compound  theory  Sommerfeld coefficient γ [mJ/(mol K²)]
marcasite-type RuN2  PBEsol+DMFT  3.873